DFT results

Task: estimate the PBE result for Sr5Si3 (space group I4/mcm).
Answer: cell volume (Z = 4) 1037 Å³ and volume per atom 32.39 Å³